Calculated properties

Compound	Space group	Case	Theory	Remark	Result
trigonal Cs3FBr2	No. 164	-	DFT-PBEsol	doubtful	harmonic average of the effective mass of holes over crystal directions 1.891 mₑ
monoclinic Ca2CmSbO6	No. 7	-	DFT-r2SCAN	-	average QTAIM atomic volume of Ca 11.6 Å3; average Bader volume of Cm 17.3 Å3; average QTAIM atomic volume of Sb 8.8 Å3; average QTAIM atomic volume of O 14.1 Å3
orthorhombic KNa2P	No. 59	-	r2SCAN+rVV10	-	energy above the ground-state hull 27 meV atom⁻¹; E_coh per atom 2.10 eV atom⁻¹; calculated density 1.76 g/cm³
orthorhombic Ru3CuPtNi7	No. 47	-	DFT (LDA)	-	N(E) within ~0.4 eV of EF 1.683 states/eV per atom
K4ScNp3O12	C2/m	-	r2SCAN+U	-	energy separation between the spin-up and spin-down valence band maxima 1.09 eV; fully spin-polarised energy range at the bottom of the conduction band 0.04 eV
hexagonal PrAuSn	No. 186	electrons	DFT-HSE06	-	maximum PF/τ at 300 K 11 ×10¹⁰ W/(m K² s); maximum PF/τ at 600 K 23 ×10¹⁰ W/(m K² s); maximum PF/τ at 900 K 27 ×10¹⁰ W/(m K² s)
monoclinic Mn3In2Cl8	No. 12	-	DFT-HSE06	-	computed bandgap energy 4.11 eV
KBS4O14	Cc	-	DFT-r2SCAN	-	shear modulus 6.9 GPa; Young's modulus 17.4 GPa; ν 0.27; calculated density 2.29 g/cm³; incompressibility K 12.2 GPa; Ranganathan–Ostoja-Starzewski anisotropy index 0.39